## Ti2V2O7 in P1
r²SCAN+U and HSE06 results
remark: signs depend on the cell's orientation
piezo coefficient d11: 1.0 pC/N
piezo coefficient d12: -0.4 pC/N
piezo coefficient d13: 0.4 pC/N
piezo coefficient d14: 3.1 pC/N
piezo coefficient d15: -2.8 pC/N
piezo coefficient d16: -0.3 pC/N